Calculated properties

r2SCAN gives Mg10Ag3Au3 in P-62m a reflectivity (450 nm) of 81 %, a reflectivity (550 nm) of 82 %, a reflectivity (633 nm) of 83 % and a reflectivity (650 nm) of 83 %.

r2SCAN predicts that Na3Li2Co3N3 in P-62m has a mean-field critical temperature of 1350 K, a θCW of -711 K, a bandwidth of the spin-wave dispersion of 524 meV, a max. magnon speed of 220 km/s and a lowest spin-wave speed c_min of 49 km/s.

r2SCAN with HSE06 band edges gives a Cr substitutional on Zn in SrCaZnP2 in Cmc2_1 (under the most favorable growth conditions for the defect) a defect formation energy at the valence band maximum (q = +3) of 0.91 eV, a defect formation energy at the valence band maximum (q = +2) of 0.33 eV, a defect formation energy at the valence band maximum (q = +1) of 0.27 eV, a defect formation energy at the valence band maximum (q = 0) of 0.47 eV and a defect formation energy at the valence band maximum (q = -1) of 1.16 eV.

r2SCAN gives CaTaNbIr2 in I-4m2 an interband imaginary permittivity ε″ at 0.5 eV of 25, an interband imaginary permittivity ε″ at 0.75 eV of 37, an interband imaginary permittivity ε″ at 1 eV of 40, an interband imaginary permittivity ε″ at 1.25 eV of 19, an interband imaginary permittivity ε″ at 1.5 eV of 14 and an interband imaginary permittivity ε″ at 2 eV of 13.